Simulation summary

compound; space group; method; result
Fe5Co4; I4/mmm; DFT-r2SCAN; "ratio of the second-greatest to the greatest of the three principal plasma energies 1; share of sunlight that a flat surface absorbs 38 %; transmittance of daylight through a film 10 nm thick 26 %; plasmonic quality −ε1/ε2 at 250 nm 1.09; reflectance at 250 nm 62 %; contrast of the reflectance between polarisations at 250 nm 1 points"
SrTaO2; C2/m, no. 12; DFT-PBEsol; formation energy -1.9 eV/atom
xenotime-type lutetium orthoarsenate; -; DFT-r2SCAN; "rms displacement at 298 K (Lu, c) 0.057 Å; rms displacement at 298 K (Lu, perpendicular to c) 0.066 Å; rms displacement at 298 K (As, c) 0.051 Å; rms displacement at 298 K (As, perpendicular to c) 0.064 Å; rms displacement at 298 K (O, c) 0.074 Å; rms displacement at 298 K (O, perpendicular to c) 0.094 Å"
InSbS; Cm, no. 8; r2SCAN+rVV10 and r2SCAN; elastic constant (C46) 7.4 GPa